DFT results

formula, space group, theory, remark, total spin moment per formula unit [μB]
CGeTiV, P63mc, r2SCAN, the magnetic order is undecided, 0.47